At the HSE06 level, NaLiV<sub>2</sub>O<sub>6</sub> (C2/c) shows a theoretical electronic band gap of 4.69 eV.

According to r2SCAN+U, α-sodium ferrite (R-3m) has a theoretical electronic band gap of 1.93 eV.

According to r2SCAN, BaPt<sub>5</sub> (P6/mmm) has a theoretical electronic band gap of 0.00 eV.

At the HSE06+D3 level, BiCmBr6 (R3) shows a theoretical electronic band gap of 4.37 eV.

At the GW (G0W0@PBE) level, zinc-blende GaP (F-43m) shows a theoretical electronic band gap of 2.06 eV. Experimentally, it has a band gap of 2.25 eV (zincblende, 300 K).

According to HSE06, CsBaLuF<sub>6</sub> (R3) has a theoretical electronic band gap of 8.40 eV.

According to PBEsol, Li<sub>2</sub>Th(CN<sub>2</sub>)<sub>3</sub> (R32) has a theoretical electronic band gap of 3.40 eV.

At the HSE06 level, Na<sub>2</sub>FeO<sub>2</sub>(OH) (Cc) shows a theoretical electronic band gap of 4.36 eV.